{"formula": "LaPtAu", "sg": "C2/m", "xc": "r2SCAN meta-GGA", "elastic constant C11 [GPa]": 129, "elastic constant C12 [GPa]": 84.2, "elastic constant C13 [GPa]": 89.3, "elastic constant C22 [GPa]": 137, "elastic constant C23 [GPa]": 102, "elastic constant C33 [GPa]": 113}
{"formula": "LiSrIrH6", "sg": "F-43m", "xc": "HSE12", "calculated electronic band gap [eV]": 5.20}
{"formula": "FeCo2Pt9", "sg": "P4/mmm", "xc": "r2SCAN meta-GGA", "iron 3d occupation number per atom": 6.4, "EF-referenced center of mass of the occupied Fe 3d partial DOS [eV]": -4.16, "cobalt 3d occupation number per atom": 7.5, "EF-referenced center of mass of the occupied Co 3d partial DOS [eV]": -2.80, "platinum 5d occupation number per atom": 9.0, "EF-referenced center of mass of the occupied Pt 5d partial DOS [eV]": -3.65}
{"formula": "Ag3PSe4", "sg": "Pmn2_1", "xc": "DD-r2SCANH with spin-orbit coupling", "DD-r2SCANH minimum direct gap minus fundamental gap [eV]": 0.16}
{"formula": "ScPdCuSi2", "sg": "I-4m2", "xc": "r2SCAN meta-GGA", "remark": "metallic, and in good metals electrons carry most of the heat", "bulk-to-shear modulus ratio": 2.36, "longitudinal sound velocity [km/s]": 6.12, "speed of sound (transverse waves) [km/s]": 3.18, "average sound speed v_avg [km/s]": 3.56, "Debye temperature (ΘD) [K]": 427, "κ_min [W/(m·K)]": 1.1}
{"formula": "SrTiTeO6", "sg": "P312", "xc": "r2SCAN meta-GGA", "theoretical density [g/cm³]": 4.76, "E_compound − E_competing phases [meV per atom]": -39, "crystal binding energy relative to isolated atoms [eV per atom]": 5.32}
{"formula": "Rb2SeO4", "sg": "Pnma", "xc": "r2SCAN meta-GGA", "elastic constant C44 [GPa]": 9.1, "elastic constant C55 [GPa]": 15.7, "elastic constant C66 [GPa]": 14.2}
{"formula": "MgZrO3", "sg": "R-3", "case": "temperature: 300", "xc": "r2SCAN meta-GGA", "lattice thermal conductivity along the c axis at room temperature (BTE, r2SCAN) [W/(m·K)]": 9.29}
{"formula": "ordered MgSn0.5Si0.5P2", "sg": "I-4", "xc": "r2SCAN meta-GGA", "one-dimensional rms displacement of Mg atoms at 298 K [angstrom]": 0.108, "one-dimensional rms displacement of Sn atoms at 298 K [angstrom]": 0.090, "one-dimensional rms displacement of Si atoms at 298 K [angstrom]": 0.086, "one-dimensional rms displacement of P atoms at 298 K [angstrom]": 0.093}
{"formula": "Ti6Nb2Mo", "sg": "P-3m1", "xc": "r2SCAN meta-GGA", "EFG Vzz (Nb) [×10²¹ V/m²]": -4.18, "EFG asymmetry parameter η at the Nb site": 0.00, "abs(CQ) for Nb [MHz]": 32.3, "highest nuclear quadrupole resonance frequency of niobium [MHz]": 5.39, "EFG Vzz (Mo) [×10²¹ V/m²]": -0.05, "EFG asymmetry parameter η at the Mo site": 0.00}
{"formula": "hexagonal V2N", "xc": "PET-OMat-S (machine-learned potential)", "lowest zone-centre optic mode frequency (negative when imaginary) [cm⁻¹]": 184.3}
{"formula": "XeF2", "sg": "I4/mmm", "xc": "B1WC", "calculated minimum direct band gap [eV]": 4.667}
{"formula": "PtPd3", "sg": "P-6m2", "xc": "optB88-vdW", "near-Fermi-level density of states (DOS, window half-width ≈ 0.2 eV) [states/eV per atom]": 2.276, "average band velocity magnitude at EF [10⁵ m/s]": 2.395}
{"formula": "palmierite-type Ba3(PO4)2", "case": "substitutional F impurity at the O site (FO), site 6c at 0 0 0.33", "xc": "DD-RSH-CAM", "(+1/−1) thermodynamic transition level above the valence band edge [eV]": 6.33, "(+1/−1) thermodynamic transition level below the conduction band edge [eV]": 2.72}
{"formula": "Zr2ON2", "sg": "P1", "case": "F on O's site, site 1a at 0.02 0.75 0.03, in the growth that favours it most", "xc": "r2SCAN with HSE06 band edges", "formation energy in the +1 charge state with the Fermi level at the valence band maximum [eV]": -1.31, "formation energy in the 0 charge state with the Fermi level at the valence band maximum [eV]": 1.33}
{"formula": "RuCu2Zn8", "sg": "C2/m", "xc": "r2SCAN meta-GGA", "abs(CQ) for Cu [MHz]": 7.80, "highest nuclear quadrupole resonance frequency of copper [MHz]": 4.28}
{"formula": "RbCdZrF7", "sg": "Cmcm", "case": "holes", "xc": "r2SCAN + spin-orbit coupling", "remark": "The holes are so heavy that they may hop rather than move in bands, which the calculation assumes", "S at carrier concentration 1e+18 cm⁻³ and T = 300 K [uV/K]": 798, "S at carrier concentration 1e+19 cm⁻³ and T = 300 K [uV/K]": 600, "S at carrier concentration 1e+20 cm⁻³ and T = 300 K [uV/K]": 401, "S at carrier concentration 1e+21 cm⁻³ and T = 300 K [uV/K]": 199}
{"formula": "ordered Sr0.5Ca0.5Ni2Sn", "sg": "P-6m2", "xc": "r2SCAN meta-GGA", "mean atomic volume [Å3/atom]": 20.6}
{"formula": "P-421m BaS3(100) on Fddd RuAl2(001), fit 2", "xc": "r2SCAN+rVV10", "interfacial work of separation [J/m²]": 1.66, "shortest interatomic distance across the interface [angstrom]": 2.26, "interface dipole potential [eV]": 0.0723}
{"formula": "HfPdSi", "sg": "P-62m", "case": "(10-10) surface, 18.9 Å film", "xc": "r2SCAN meta-GGA", "surface energy per unit area [J/m²]": 2.04}
{"formula": "ordered Ti13Ta1.5Nb1.5N16", "sg": "R3m", "xc": "r2SCAN meta-GGA", "theoretical density [g/cm³]": 6.71, "E_compound − E_competing phases [meV per atom]": 44, "crystal binding energy relative to isolated atoms [eV per atom]": 6.76}
{"formula": "YV0.75Co0.25O3", "sg": "Pnma", "case": "substitutionally disordered alloy", "xc": "r2SCAN+U", "mean atomic volume [Å3/atom]": 11.2}
{"formula": "Gd3CdAlS7", "sg": "P6_3", "xc": "r2SCAN meta-GGA", "formation energy from the elements [eV per atom]": -1.84}
{"formula": "bixbyite In2O3", "sg": "Ia-3", "case": "Si on In's site next to Zr on In's site", "xc": "HSE06 hybrid DFT", "pairing energy (positive means attraction) for Fermi level at the host's own trapped hole's level [eV]": -0.04, "pairing energy (positive means attraction) for Fermi level in the middle of the gap [eV]": -0.04, "pairing energy (positive means attraction) for Fermi level at the conduction band minimum [eV]": -0.04, "pairing energy (positive means attraction) for neutral pair from neutral constituents [eV]": -0.04}